Simulation summary

At the HSE06 level, orthorhombic SrPd₃O₆ [Cmmm] shows a unit-cell volume (Z = 2) of 237.4 Å³.

According to WC, Cs2LiInI6 [P4/mmm] has a unit-cell volume of 400.2 Å³ and a number of atoms in the cell of 10.

At the PBEsol level, rhombohedral AuIn₂Bi [R3m] shows a unit-cell volume (hexagonal axes, 12 atoms) of 312.0 Å³.

According to PBE, tetragonal ScInGa₄Al₂N₈ [I4̄m2] has a unit-cell volume of 394.2 Å³ and a number of atoms in the cell of 32.

At the rigid-ion Morse (force field) level, Mg4Zn3O7 [Cm] shows a unit-cell volume (28 atoms) of 261.0 Å³ and a volume per atom of 9.322 Å³.

At the PBEsol level, monoclinic RuReO₄ [Pc] shows a unit-cell volume (12 atoms) of 126.1 Å³.

According to r2SCAN, orthorhombic NaGe (sodium monogermanide) [Cmcm] has a unit-cell volume (8 atoms) of 197.2 Å³.

At the rev-vdW-DF2 level, tetragonal CsGeFI₂ [P4/mmm] shows a unit-cell volume (5 atoms) of 172.2 Å³.

At the SevenNet-0 (machine-learned potential) level, Ti4NbC3N2 [R-3m] shows a unit-cell volume (hexagonal axes) of 307.2 Å³ and a number of formula units Z of 3.

At the MACE-MPA-0 (machine-learned potential) level, tetragonal Ba₂PbSnO₆ [P4/mmm] shows a unit-cell volume of 155.9 Å³, a number of atoms in the cell of 10 and a volume per atom of 15.59 Å³.

At the PBEsol level, tetragonal Mg₂PbSe₄ [I4̄2m] shows a unit-cell volume of 396.5 Å³ and a number of atoms in the cell of 14.

At the PET-MAD-S 1.6 (machine-learned potential) level, monoclinic InSn₂ [P2] shows a unit-cell volume (Z = 4) of 328.4 Å³ and a volume per atom of 27.37 Å³.